We ran r2SCAN on orthorhombic Fe5 Ga1 in Cmmm, no. 65 and found that its vibrational entropy (50 K) is 8.4 J/(mol K), its vibrational entropy (100 K) is 41.4 J/(mol K), its vibrational entropy (200 K) is 112.2 J/(mol K), its vibrational entropy (298 K) is 164.4 J/(mol K), its vibrational entropy (600 K) is 264.0 J/(mol K) and its vibrational entropy (1000 K) is 339.6 J/(mol K).

When rhombohedral Bi1 Ca3 O6 in R$\bar{3}$, no. 148 is calculated with r2SCAN, the vibrational entropy (50 K) is 15 J/(mol K), the vibrational entropy (100 K) is 57 J/(mol K), the vibrational entropy (200 K) is 152 J/(mol K), the vibrational entropy (298 K) is 230 J/(mol K), the vibrational entropy (600 K) is 388 J/(mol K) and the vibrational entropy (1000 K) is 512 J/(mol K).